Computed values

DFT-PBEsol gives Pt2SnGeSe2 (P21) a cell volume V of 232.8 Å³, a number of formula units Z of 2 and a volume per atom of 19.40 Å³. DFT-r2SCAN predicts that Ti6NbV2Zn3 (Cmmm) has a cell volume V (Z = 2) of 376.3 Å³. DFT-r2SCAN predicts that LiCdGaF6 (P-31c, #163) has a cell volume V of 211.9 Å³ and a number of formula units Z of 2. DFT (LDA) gives HgTl (Pm-3m, #221) a cell volume V (2 atoms) of 49.86 Å³ and a volume per atom of 24.93 Å³.